First-principles data

Compound & Space group & Theory & Result \\
\hline
InPS4 & I-4 & revTPSS & volume of the unit cell 298.4 Å³; number of formula units Z 2; volume per atom 24.87 Å³ \\
AgAlLaZn2 & Imm2 & DFT-r2SCAN & volume of the conventional unit cell (Z = 2) 205.1 Å³ \\
GeN4SnZn2 & Pmn2_1 & DFT-HSE06 & unit cell volume (16 atoms) 197.4 Å³; volume per atom 12.34 Å³ \\
Pd4Cu5 & C2/m & DFT-r2SCAN & volume of the conventional unit cell (Z = 2) 237.2 Å³ \\